DFT results

* orthorhombic LaGdO₃ in Pnma, No. 62: an estimate of Ce³⁺'s light (r2SCAN+U ΔSCF and a learned potential's force constants) predicted Stokes shift ΔS of the Ce³⁺ activator 0.47 eV, estimated FWHM of each of the two Ce³⁺ emission bands at 300 K 272 meV